Formula & Symmetry & Method & Remark & Result \\
\hline
SrS$_{2}$O$_{6}$ & R-3m & r2SCAN meta-GGA & - & unit cell volume (hexagonal axes) 372.3 Å³; number of formula units Z 3 \\
LuCrFeSi2 & P4/nmm & r2SCAN meta-GGA & - & unit cell volume 154.8 Å³; number of atoms in the cell 10 \\
Cu$_{2}$MgY$_{2}$ & Immm & r2SCAN meta-GGA & - & unit cell volume 213.9 Å³; number of atoms in the cell 10 \\
Ti$_{2}$SrBaO$_{6}$ & R3m & rigid-ion Morse (force field) & doubtful & unit cell volume (hexagonal axes, 30 atoms) 373.9 Å³; volume per atom 12.46 Å³ \\
Al$_{4}$Mn$_{3}$ & I4/mmm & revTPSS & - & unit cell volume (Z = 2) 174.4 Å³ \\
CuDyGe & P6$_{3}$mc & revPBE+D3 & - & unit cell volume 107.2 Å³; number of formula units Z 2; volume per atom 17.86 Å³ \\
Ca$_{12}$Si$_{3}$GeO$_{4}$ & Pmm2 & PBE+D3(BJ) & - & unit cell volume 414.5 Å³; number of formula units Z 1 \\
MgZnO2 & Pmn21 & MACE-MPA-0 (machine-learned potential) & - & unit cell volume (8 atoms) 102.5 Å³ \\
Ga$_{4}$Co$_{5}$Mn & R-3m & r2SCAN meta-GGA & - & unit cell volume (hexagonal axes) 350.4 Å³; number of formula units Z 3 \\
Nb8Al & Fmmm & r2SCAN meta-GGA & - & unit cell volume (36 atoms) 641.2 Å³ \\
GeSiO$_{3}$ & Amm2 & PET-OMat-S (machine-learned potential) & - & unit cell volume 120.5 Å³; number of atoms in the cell 10; volume per atom 12.05 Å³ \\
Fe$_{2}$Ru & Fmmm & SevenNet-0 (machine-learned potential) & - & unit cell volume (Z = 4) 144.5 Å³; volume per atom 12.04 Å³ \\
GaIn$_{4}$P$_{5}$ & I-4 & HSE06 hybrid DFT & - & unit cell volume 489.9 Å³; number of atoms in the cell 20 \\
RbPbI3 & Pnma & r2SCAN+rVV10 & - & unit cell volume (Z = 4) 846.8 Å³ \\
NaAg2MnF6 & P21/c & PBE+U & - & unit cell volume 284.8 Å³; number of formula units Z 2 \\
kesterite ZnCu$_{2}$SiSe$_{4}$ & - & r2SCAN meta-GGA & - & unit cell volume 338.2 Å³; number of atoms in the cell 16 \\
SnSi7 & P-43m & DFT (PBE) & - & unit cell volume 177.1 Å³; number of atoms in the cell 8 \\
Ni$_{2}$CuMo & I-4m2 & MACE-MPA-0 (machine-learned potential) & - & unit cell volume (Z = 2) 98.08 Å³; volume per atom 12.26 Å³ \\
CoCa$_{3}$C$_{4}$ & C2/m & HSEsol & - & unit cell volume (16 atoms) 238.3 Å³ \\
La2AuCu & Pmc21 & HSEsol & - & unit cell volume (8 atoms) 206.9 Å³ \\
HfZrTiTeS5 & P1 & r2SCAN+D3(BJ) & - & unit cell volume 209.6 Å³; number of atoms in the cell 9 \\
Zr$_{3}$C$_{2}$ & P-3m1 & HSE06 hybrid DFT & - & unit cell volume 77.79 Å³; number of atoms in the cell 5 \\
Al4BNP4 & R3m & DFT (PBEsol) & - & unit cell volume (hexagonal axes) 493.2 Å³; number of atoms in the cell 30 \\
TiCl2Br2 & P2/c & HSE06+D3 & - & unit cell volume 290.0 Å³; number of formula units Z 2 \\